Simulation summary

* La3PbN (Pm-3m, cubic): GGA-PBE density 7.81 g/cm³, cohesive energy 5.10 eV/atom, states at Fermi level 0.68 per eV per atom
* LiBe2(BO3)F2 (P1, triclinic): GGA-PBE density 1.76 g/cm³, energy above competing phases 63 meV/atom, cohesive energy 5.77 eV/atom
* LaCoO3 (P-1, triclinic): HSE density 7.21 g/cm³; vs observed: LaCoO3 (R-3c): density 7280 kg/m³, or 7.28 g/cm³ (298 K, theoretical density from lattice constants)
* Ni3FeO4 (I4/mmm, tetragonal): r2SCAN+rVV10 density 6.61 g/cm³, cohesive energy 5.02 eV/atom
* RbLi3O2 (C2/m, monoclinic): r²SCAN density 3.22 g/cm³, energy above competing phases 49 meV/atom, cohesive energy 3.56 eV/atom
* Ba3Nb2W2O13 (I4/mmm, tetragonal), without spin polarization: r²SCAN density 7.19 g/cm³, cohesive energy 6.41 eV/atom, states at Fermi level 0.25 per eV per atom
* BaMnO2 (I-42d, tetragonal): r2SCAN+U density 5.54 g/cm³, energy above competing phases 89 meV/atom
* Ca3Ir2 (P4_132, cubic): r²SCAN density 7.71 g/cm³, cohesive energy 4.19 eV/atom, states at Fermi level 0.77 per eV per atom